| formula | space group | method | result |
|---|---|---|---|
| Pb$_{3}$HfO$_{8}$ | P2/c, #13 | hybrid DFT (HSE06) | unit cell volume 316.1 Å³; number of atoms in the cell 24 |
| K3VO4 | Pmn21 | DFT (r2SCAN) | unit cell volume (Z = 2) 321.9 Å³ |
| C15b AuBe$_{5}$ | - | DFT (r2SCAN) | unit cell volume 226.8 Å³; number of atoms in the cell 24 |
| TaNbN | P2$_{1}$/m, #11 | DFT (r2SCAN) | unit cell volume 81.32 Å³; number of formula units Z 2 |
| Sr3S2Te | P-3m1 | DFT (r2SCAN) | unit cell volume (6 atoms) 184.1 Å³ |
| NbW3S7Se | Pm | GFN1-xTB (tight binding) | unit cell volume (Z = 1) 204.3 Å³ |
| Ni$_{2}$Zr(CN$_{2}$)N$_{2}$ | R-3m, #166 | r2SCAN+rVV10 | unit cell volume (hexagonal axes, 24 atoms) 282.2 Å³ |
| AuCu$_{3}$Sn$_{4}$ | Pmma, #51 | PET-OMat-S (machine-learned potential) | unit cell volume (Z = 2) 330.9 Å³; volume per atom 20.68 Å³ |
| AuCu$_{2}$GeTe$_{4}$ | Fmm2, #42 | DFT-PBEsol | unit cell volume (Z = 4) 864.1 Å³ |
| BaGaSi | Pmmm, #47 | optB88-vdW | unit cell volume (Z = 2) 163.2 Å³ |
| LiTlS$_{2}$ | I-42d, #122 | r2SCANh | unit cell volume 377.1 Å³; number of atoms in the cell 16 |
| Li$_{4}$PbSb$_{2}$ | R-3m, #166 | r2SCAN+rVV10 | unit cell volume (hexagonal axes) 469.8 Å³; number of formula units Z 3 |
| KZnPO$_{4}$ | Pna2$_{1}$, #33 | DFT (r2SCAN) | unit cell volume 406.0 Å³; number of formula units Z 4 |
| Ga$_{3}$RhO$_{6}$ | R3, #146 | HSEsol | unit cell volume (hexagonal axes) 288.6 Å³; number of formula units Z 3; volume per atom 9.620 Å³ |
| La4N2O3 | C2/m | DFT-PBEsol | unit cell volume 338.6 Å³; number of atoms in the cell 18; volume per atom 18.81 Å³ |
| Hf$_{4}$Ta$_{4}$Te$_{3}$Se | I4mm, #107 | rVV10 | unit cell volume 556.5 Å³; number of atoms in the cell 24 |
| In$_{2}$AlAs$_{3}$ | Imm2, #44 | PET-OMat-S (machine-learned potential) | unit cell volume 328.6 Å³; number of atoms in the cell 12 |
| CaZr$_{2}$Pt$_{2}$ | I4/mmm, #139 | PET-OMAD-S (machine-learned potential) | unit cell volume 226.2 Å³; number of atoms in the cell 10; volume per atom 22.62 Å³ |
| Au$_{4}$Ni | I4/mmm, #139 | EAM (force field) | unit cell volume 158.2 Å³; number of formula units Z 2 |
| Mo$_{2}$Sn$_{3}$Si | Fmm2, #42 | BEEF-vdW | unit cell volume 477.5 Å³; number of formula units Z 4 |
| KNi$_{2}$CoO$_{6}$ | C2/c, #15 | r2SCAN+U | unit cell volume 513.2 Å³; number of formula units Z 4 |
| LiAlS$_{2}$ | P6$_{3}$/mmc, #194 | mBEEF | unit cell volume 153.8 Å³; number of formula units Z 2; volume per atom 19.22 Å³ |
| PbSn$_{4}$Te$_{5}$ | I4/m, #87 | DFT-PBEsol | unit cell volume 631.2 Å³; number of formula units Z 2 |
| pyrophanite (MnTiO$_{3}$) | R-3, #148 | DFT (r2SCAN) | unit cell volume (hexagonal axes, Z = 6) 322.2 Å³ |